Simulation summary

| Crystal | Symmetry | System | Functional | Result |
|---|---|---|---|---|
| LaCr4Se8 | R-3m | spins alternating (10-10) planes | DFT-r2SCAN | electronic density of states near the Fermi level (within about 0.4 eV) 0.355 states/eV per atom; max. atomic spin moment m_s 3.000 Bohr magnetons; energy relative to the FM-initialized state 50.22 meV per Cr atom; near-E_F spin polarization -5.80 % |
| intermetallic Y3NiPt2Zn3 | P-62m | - | DFT-r2SCAN | ħω_max 25 meV |